Computed values

crystal  space group  system  method  remark  result
La8Cu3O16  P-1  -  HSE  -  magnitude of the largest Cu magnetic moment within atomic spheres 0.60 μB; magnitude of the largest O magnetic moment within atomic spheres 0.10 μB
SiH on Cu2WS4  -  -  r2SCAN+rVV10 with HSE06 band edges  this method failed a lab check: barrier for holes  valence band step from SiH to Cu2WS4 -0.823 eV
P6/mmm LaCu2(10-11) on P4/nmm BiOCl(001)  -  -  r2SCAN+rVV10  this method failed a lab check: work of separation  W_sep 0.70 J m⁻²
Cd5SSe2Te2  R3m  -  PET-MAD-S 1.6 (machine-learned potential)  -  B_0 60 GPa
FePdPt2  R3m  -  r²SCAN  -  lightness in the CIE L*a*b* color space 85; CIELAB a* 0.00; b* value 3; C*_ab 3
Cd3Zn3Se2Te4  Cm  -  DFT-LDA  doubtful: it includes the strain energy of another functional's geometry  heat of formation -0.40 eV atom⁻¹
BaAgInP2(110)  C2/m  8.1 Å thick  MS-B86bl  -  surface IP 3.25 eV
Y2VO4(AsO4)  I-4m2  -  r²SCAN  -  ordinary index of refraction n_o (E ⊥ c) 1.854; refractive index n_c (E ∥ c) 2.014